Simulation summary

1. Y4Te3Se (R-3m): r²SCAN+rVV10 unit cell volume (hexagonal axes) 662.6 Å³, number of formula units Z 3
2. UPu₂N₄ (Pbam): r2SCAN meta-GGA unit cell volume (Z = 2) 206.6 Å³
3. CoPdCu₂In (P3m1): DFT (PBEsol) (remark: not the ground state) volume of the conventional unit cell (5 atoms) 73.31 Å³, volume per atom 14.66 Å³
4. CdCu₃O₄ (P3m1): SevenNet-l3i5 (machine-learned potential) (remark: doubtful: it relaxed to a cell whose proportions differ from the given one's by over 8%) unit cell volume 103.8 Å³, number of formula units Z 1
5. CaRhSiN (P4/nmm): MACE-MPA-0 (machine-learned potential) volume of the conventional unit cell (Z = 2) 125.9 Å³
6. Ca₃Zn₂Ga (P4/mmm): PET-OMat-S (machine-learned potential) volume of the unit cell (Z = 1) 149.9 Å³
7. Cu5Al6 (Immm): HSE06 hybrid DFT cell volume V (22 atoms) 306.5 Å³, volume per atom 13.93 Å³
8. In2Al2PBi3 (R3m): r2SCAN meta-GGA unit cell volume (hexagonal axes, Z = 3) 767.2 Å³
9. Rb₂NaInSb₂ (Ibam): r²SCAN+rVV10 volume of the unit cell 864.2 Å³, number of atoms in the cell 24
10. L12 NbRu₃ (Pm3̄m): r2SCAN meta-GGA unit cell volume (4 atoms) 58.03 Å³
11. KYSe2 (R-3m): PET-OMAD-S (machine-learned potential) volume of the unit cell (hexagonal axes, 12 atoms) 337.0 Å³
12. Ga₃NAs₂ (I4̄m2): PET-OMat-S (machine-learned potential) unit cell volume 229.6 Å³, number of atoms in the cell 12
13. Nb₅Cd₂ (I4/mmm): r2SCAN meta-GGA unit cell volume (14 atoms) 265.2 Å³
14. TiSnO₄ (P4̄2₁m): r²SCAN+rVV10 unit cell volume (12 atoms) 134.3 Å³
15. Rb₃FeO₂ (P4₂/mnm): r2SCAN meta-GGA cell volume (Z = 2) 302.9 Å³, volume per atom 25.24 Å³
16. potassium lithium tungstate (KLiWO₄) (I4̄): HSE06 hybrid DFT unit cell volume (Z = 2) 249.5 Å³
17. Rb2KYF6 (R3): r2SCAN meta-GGA volume of the unit cell (hexagonal axes) 630.6 Å³, number of atoms in the cell 30
18. PdPtH₆ (R3̄): DFT-LDA unit-cell volume (hexagonal axes, Z = 3) 186.3 Å³
19. Ti2NbMo3 (Amm2): DFT (PBEsol) unit-cell volume (Z = 2) 189.3 Å³
20. Sr₂SBr₂ (R3̄m): r²SCAN+D3(BJ) volume of the unit cell (hexagonal axes, Z = 3) 488.2 Å³
21. gallium monosulfide (GaS) (P6₃mc): PET-OMat-S+D3(BJ) (machine-learned potential) cell volume (16 atoms) 343.0 Å³
22. Cu₂Si₃ (P3̄m1): DFT (PBEsol) unit cell volume (Z = 1) 71.93 Å³
23. Ti₄Cr₂Ge₅ (Ibam): DFT (PBE) unit-cell volume 657.4 Å³, number of atoms in the cell 44
24. HoYO₂(O₂) (Cm): r2SCAN meta-GGA cell volume 152.6 Å³, number of formula units Z 2, volume per atom 12.72 Å³
25. SrAuP (P6̄m2): PET-OMat-S (machine-learned potential) unit-cell volume 71.27 Å³, number of atoms in the cell 3, volume per atom 23.75 Å³
26. AcAu₃Ga₂ (Pnma): r2SCAN meta-GGA unit cell volume 514.6 Å³, number of formula units Z 4
27. α-quartz germanium(IV) oxide (P3₁21): r2SCAN meta-GGA unit-cell volume 122.3 Å³, number of formula units Z 3, volume per atom 13.59 Å³
28. As2Te3 (Pnma): r²SCAN+rVV10 unit cell volume (20 atoms) 648.4 Å³, volume per atom 32.42 Å³
29. NbRhAuZn (I4̄m2): PET-OMat-S (machine-learned potential) cell volume V 127.0 Å³, number of formula units Z 2
30. MoRh (P4/mmm): HSE06 hybrid DFT cell volume (2 atoms) 28.46 Å³, volume per atom 14.23 Å³
31. Ti₃VO₈ (Immm): r2SCAN meta-GGA cell volume V 245.9 Å³, number of formula units Z 2
32. WTeO₆ (P3̄): r2SCAN meta-GGA unit cell volume 291.2 Å³, number of atoms in the cell 24